Calculated properties

HSE06 gives Fe1 Ga1 Mn1 O4 (Imma) a total spin moment per formula unit of 0.00 μB. LDA gives Ni1 Pd4 (I4/mmm) a total spin moment per formula unit of 1.86 μB.